r2SCAN gives Nb$_{2}$CAs MAX phase in P6$_{3}$/mmc a total spin moment per formula unit of 0.00 μB.

r2SCAN predicts that CrNiPt in Imm2 has a net moment per formula unit of 0.00 μB.

r2SCAN gives RbAlSiO$_{4}$ in P6$_{3}$ a total magnetic moment of 0.00 μB/formula unit.

r2SCAN gives LuNi2CuZn2 in Cmmm a magnetic moment of 0.00 μB per formula unit.